Crystal	Symmetry	Functional	Remark	Result
YMgAg	P-62m, hexagonal	r²SCAN	-	dν/dP of the highest-wavenumber mode 6.8 cm-1/GPa; Grueneisen coefficient of the highest-lying vibrational mode 1.65; lowest mode Grüneisen parameter γ_i, excluding modes below 50 cm-1 1.1; elastic bulk modulus 62 GPa
Ti5WZn4	P4/mmm, tetragonal	r²SCAN	metallic, and in good metals electrons carry most of the heat	B/G ratio 2.11; longitudinal sound velocity 5.33 km/s; transverse speed of sound 2.87 km/s; average sound velocity 3.21 km/s; Debye characteristic temperature 382 K; minimum lattice contribution to the thermal conductivity 0.99 W/m-K